DFT results

Compound & Symmetry & Method & Result \\
\hline
AlCuIn₄Te₈ & P-42m & GGA-PBEsol & unit-cell volume 460.5 Å³; number of atoms in the cell 14 \\
AlInMgO₄ & Cmcm & r²SCAN & unit cell volume (Z = 4) 324.0 Å³ \\